When RhNiCu2 (Fm-3m) is calculated with WC (remark: another spin order may be lower), the magnetic moment is 1.19 μB/formula unit.
We ran r2SCAN+U on Cu2NiO4 (C2/m) and found that its magnetic moment is 0.00 μB/formula unit.
We ran r2SCAN+rVV10 on Li2C6I (#160) and found that its magnetic moment is 0.00 μB/formula unit.
When AlCr (#221) is calculated with PBEsol+SOC, the magnetic moment is 0.00 μB/formula unit.
We ran r2SCAN+U on Mn2Cu3SbO6 (#12) and found that its magnetic moment is 0.00 μB/formula unit.
We ran DFT-LDA on AmNTe (P4/nmm) (remark: another spin order may be lower) and found that its magnetic moment is 4.50 μB/formula unit.
When CsHgBr2Cl (P4/mmm) is calculated with r2SCAN meta-GGA, the magnetic moment is 0.00 μB/formula unit.
When MnCo3 (#221) is calculated with GGA-PBEsol (remark: doubtful), the magnetic moment is 1.25 μB/formula unit.
We ran r2SCAN+U on bismuth pyrotitanate (Bi2Ti2O7) (#92) and found that its magnetic moment is 0.00 μB/formula unit.
When SrMn2Sn2 (I4/mmm) is calculated with DFT-LDA, the magnetic moment is 0.00 μB/formula unit.
We ran r2SCAN meta-GGA on Zr4BC3 (Pm-3m) and found that its magnetic moment is 0.00 μB/formula unit.
When Cr2ThSi2C (#123) is calculated with r2SCAN meta-GGA (remark: the magnetic order is undecided), the magnetic moment is 0.00 μB/formula unit.
When PtVCa2O6 (#12) is calculated with GGA-PBEsol (remark: another spin order may be lower), the magnetic moment is 0.97 μB/formula unit.
When Sb2CrS6 (C2/m) is calculated with rVV10 (remark: other calculations of this phase find no net moment), the magnetic moment is 2.24 μB/formula unit.
We ran GGA-PBEsol on Ni7Pt3 (#25) and found that its magnetic moment is 5.31 μB/formula unit.
We ran r2SCAN+rVV10 on GaAgSiSe4 (#82) and found that its magnetic moment is 0.00 μB/formula unit.
We ran r2SCAN meta-GGA on CdCo3V4O12 (Im-3) (remark: another spin order may be lower) and found that its magnetic moment is 12.97 μB/formula unit.
When Ga12Ni23CoSb12 (#12) is calculated with r2SCAN+rVV10 (remark: the magnetic order is undecided), the magnetic moment is 0.57 μB/formula unit.
When ZnHgMg2S4 (#121) is calculated with r2SCAN meta-GGA, the magnetic moment is 0.00 μB/formula unit.
When Ga2Mo3TaC2 (#156) is calculated with r2SCAN meta-GGA, the magnetic moment is 0.00 μB/formula unit.
When CdMgTeSe (#160) is calculated with r2SCAN+rVV10, the magnetic moment is 0.00 μB/formula unit.
We ran r2SCAN meta-GGA on Pr3Sm2Au4 (P63/mcm) (remark: 4f moments left out) and found that its magnetic moment is 0.00 μB/formula unit.
When V8SrO18 (#13) is calculated with r2SCAN+U (remark: the magnetic order is undecided), the magnetic moment is 0.00 μB/formula unit.
We ran r2SCAN meta-GGA on Zn3Zr5 (#193) and found that its magnetic moment is 0.00 μB/formula unit.